- SnK2As2S6 in P-3, conduction-band electrons: r2SCAN + spin-orbit coupling Seebeck coefficient at 300 K (doping 1e+18 per cm³) -420 μV/K, Seebeck coefficient at 300 K (doping 1e+19 per cm³) -229 μV/K, Seebeck coefficient at 300 K (doping 1e+20 per cm³) -80 μV/K, Seebeck coefficient at 300 K (doping 1e+21 per cm³) -19 μV/K
- holmium arsenide (HoAs) in Fm-3m, hole carriers: r2SCAN + spin-orbit coupling (remark: The undoped crystal's own electrons and holes change the coefficient by 10 μV/K or more up to 10²⁰ per cm³ at 300 K, up to 10²¹ at 600 K and up to 10²¹ at 900 K, and the second set's often at heavier doping and lower temperature too. Those values, of which some even have their sign reversed, hang on the overlap, and on giving electrons and holes the same relaxation time. r2SCAN can close a real gap. In the DFT code and without spin-orbit coupling, HSE06 gives these bands no gap) Seebeck coefficient at 300 K (doping 1e+18 per cm³) -7 μV/K, Seebeck coefficient at 300 K (doping 1e+19 per cm³) -7 μV/K, Seebeck coefficient at 300 K (doping 1e+20 per cm³) -6 μV/K, Seebeck coefficient at 300 K (doping 1e+21 per cm³) 11 μV/K